{"formula": "monoclinic LaYS3", "sg": "P2_1/m", "xc": "r2SCAN+rVV10", "La 5d orbital occupancy per atom": 1.7, "La 4f orbital occupancy per atom": 0.2, "La 4f-band center vs. VBM (occupied states) [eV]": -1.58, "Y 4d orbital occupancy per atom": 1.7, "S 3p orbital occupancy per atom": 4.7, "S 3p-band center vs. VBM (occupied states) [eV]": -2.10}
{"formula": "Ba2CuGe", "sg": "R3m", "xc": "r2SCAN+rVV10", "remark": "metallic, and in good metals electrons carry most of the heat", "bulk modulus divided by modulus of rigidity": 2.26, "compressional wave velocity [km/s]": 2.35, "transverse elastic wave velocity v_t [km/s]": 1.24, "average sound velocity [km/s]": 1.38, "Debye characteristic temperature [K]": 123, "minimum lattice contribution to the thermal conductivity [W/mK]": 0.24}
{"formula": "tetragonal Au2PdSn", "sg": "I-4m2", "xc": "HSE12s", "density of states N(E) averaged over approximately E_F ± 0.2 eV [states/eV per atom]": 0.328, "average v_F [10⁵ m/s]": 10.30}
{"formula": "orthorhombic Ba2GaAlTe5", "sg": "Cmc2_1", "xc": "r2SCAN+rVV10", "E_nonpolar − E_polar [meV atom⁻¹]": 108}
{"formula": "cubic Cs2TcBr6", "sg": "Fm-3m", "case": "(110) surface plane, thickness t = 7.4 Å", "xc": "hybrid DFT (HSE06)", "vacuum work function [eV]": 5.71}
{"formula": "BaRh2Ge2", "sg": "P21/c", "xc": "DFT (r2SCAN)", "⟨q_Bader⟩(Ba) [e]": 1.33, "⟨q_Bader⟩(Rh) [e]": -0.70, "⟨q_Bader⟩(Ge) [e]": 0.04}
{"formula": "Cs2CuCl3F", "sg": "Immm", "xc": "r2SCAN+rVV10", "electron effective mass m* [m_e]": 1.50}
{"formula": "wurtzite AlN", "case": "oxygen-on-nitrogen substitution paired with a vacant nitrogen site", "xc": "PBE0", "remark": "O_N–v_N(+4) may not be converged", "charge-state transition level (+4/+2) referenced to the VBM [eV]": 0.84}
{"formula": "monoclinic Zn2MoO4(SeO3)", "sg": "P2_1", "xc": "DFT (r2SCAN)", "largest component of the Pockels tensor [pm/V]": 2.57, "(n³r)_max [pm/V]": 17.7, "max. EO figure of merit n³r/ε_r (ε_r parallel to the field) [pm/V]": 2.03}
{"formula": "HfCuGe", "sg": "Pnma", "case": "(010) surface", "xc": "the study of adsorption in HSE06+D4 (starting from r2SCAN's structures)", "oxygen adsorption energy E_ads at the HSE06-D4 level [eV]": -2.703}
{"formula": "MgS", "sg": "R3m", "xc": "DFT (r2SCAN)", "k²_max (thickness-shear mode) [%]": 6.6, "thin-film piezo coefficient e31f (max.) [C m⁻²]": 0.41, "maximum harvesting FOM (e_31,f)²/(ε_0ε_r) [GPa]": 2.8}
{"formula": "orthorhombic GeAs2", "sg": "Pbam", "xc": "HSE06+SOC", "intrinsic a-axis conductivity per unit relaxation time (σ_a/τ) at T = 600 K [×10¹⁸ per Ω m s]": 2.7e-05, "intrinsic a-axis conductivity per unit relaxation time (σ_a/τ) at T = 900 K [×10¹⁸ per Ω m s]": 0.0026, "intrinsic b-axis conductivity per unit relaxation time (σ_b/τ) at T = 600 K [×10¹⁸ per Ω m s]": 2.7e-05, "intrinsic b-axis conductivity per unit relaxation time (σ_b/τ) at T = 900 K [×10¹⁸ per Ω m s]": 0.0032, "undoped electrical conductivity over relaxation time along the c axis at 600 K [×10¹⁸ per Ω m s]": 6.4e-05, "undoped electrical conductivity over relaxation time along the c axis at 900 K [×10¹⁸ per Ω m s]": 0.0075}